Simulation summary

orthorhombic MgScZr₂N₄ (Imma, #74), neutral Zr monovacancy, site 4d at 0.25 0.25 0.75, Zr-rich
functional: DFT-r2SCAN
unrelaxed defect formation energy: 6.56 eV
ΔM_net: 0.0 μ_B

tetragonal Y₂Cu₃Zn₄Al (P-4m2, #115)
functional: DFT-r2SCAN
Y-4d N(E_F) per eV per Y atom: 1.03
Cu-3d N(E_F) per eV per Cu atom: 0.11
Zn-3d N(E_F) per eV per Zn atom: 0.012
Al-3p N(E_F) per eV per Al atom: 0.63

trigonal Ni₃Mo₅Cl₂₄ (P-31m, #162)
functional: r2SCAN+U+rVV10
enthalpy of formation: -1.1 eV/atom

rhombohedral Cs₃Ac₃ThSe₈ (R-3m, #166), at 300 K
functional: r2SCAN+rVV10
phonon thermal conductivity (κ_ph): 1.2 W/(m·K)
lattice thermal conductivity κ_pure of isotopically pure material: 1.2 W/(m·K)
lattice thermal conductivity at a grain size of 100 nm: 0.91 W/(m·K)
lattice thermal diffusivity (D_lat): 1.2 mm²/s
isochoric heat capacity per unit volume: 1.02 MJ/(m³ K)
mode-heat-capacity-weighted average anharmonic linewidth as a percentage of frequency: 1.8

cubic Cs₂B₆H₆ (Fm-3m, #225)
functional: DFT-r2SCAN
distance to the convex hull: 28 meV/atom
atomization energy per atom: 4.12 eV/atom
mass per unit volume: 2.55 g/cm³

ReGa4 (Im-3m)
functional: DFT-r2SCAN
n(Re 5d) per atom summed over filled states: 6.2
band center ε_5d − E_F of occupied Re states: -3.68 eV
n(Ga 4s) per atom summed over filled states: 1.1
band center ε_4s − E_F of occupied Ga states: -7.27 eV
n(Ga 4p) per atom summed over filled states: 1.9
band center ε_4p − E_F of occupied Ga states: -4.40 eV

Sn2H6Cl5SeTa (Cmc21)
functional: r2SCAN+D3(BJ)
enthalpy of formation: -0.6 eV/atom

monoclinic Hf₂TiNi₃PdAs₄ (Pm, #6)
functional: DFT-r2SCAN
unscreened plasma frequency: 1.00 eV
rms electron group velocity at E_F: 1.94 ×10⁵ m/s
product of electrical resistivity ρ and carrier mean free path λ: 105 ×10⁻¹⁶ Ω m²
minimum plasma frequency: 0.79 eV
largest intraband plasma frequency: 1.11 eV
figure of merit ρλ along the optimal transport axis: 79.7 ×10⁻¹⁶ Ω m²

C10H8N2S (P-1)
functional: r2SCAN+rVV10
distance to the convex hull: 253 meV/atom
atomization energy per atom: 5.11 eV/atom
mass per unit volume: 1.49 g/cm³

LiBiSiO4 (Pnma)
functional: DFT-r2SCAN
calculated Kane energy E_P of the lowest direct interband transition: 0.00 eV

stannite Cu2HgSnSe4 (I-42m), +4.5% shear strain between [001] and [110]
functional: PET-MAD-S 1.6+D3(BJ) (machine-learned potential)
lowest ω_opt(Γ) (< 0 if imaginary): 35.48 cm⁻¹

hexagonal KInO₂ (P6₃/mmc, #194), +1% biaxial strain in the (11-20) plane
functional: DFT-r2SCAN
(11-20) out-of-plane strain: -0.603 %

orthorhombic Cs₃VO₄ (Pnma, #62), temperature: 300
functional: Boltzmann equation in r2SCAN
mean phonon Γ/ω at 300 K (r2SCAN BTE): 13.93 %

cubic Hf₃RuCN₃ (Pm-3m, #221)
functional: MACE-MPA-0 (machine-learned potential)
Voigt–Reuss–Hill shear modulus: 135.5 GPa
Hill-averaged Young's modulus: 345.8 GPa
c11: 489.8 GPa
c12: 141.1 GPa
c44: 114.4 GPa
isotropic Poisson ratio (VRH): 0.276

Pb₀.₂₃₃Sc₀.₇₆₇S (Cm, #8), random solid solution
functional: r2SCAN+rVV10
remark: The cell didn't keep the structure that is given, since its atoms moved up to 2.8 Å from their sites, the atoms of one kind of site moved 0.88 Å together and it was strained by 17%, so its values are those of a distorted form
mixing energy: 28.6 meV/atom
mixing enthalpy interaction parameter: 0.320 eV per shared site
mass per unit volume: 4.39 g/cm³
(V − V_Vegard)/V_Vegard: 18.6 %

AgBSe2 (I-42d)
functional: DFT-r2SCAN
specific heat at constant volume at 298 K: 0.313 kJ/(kg K)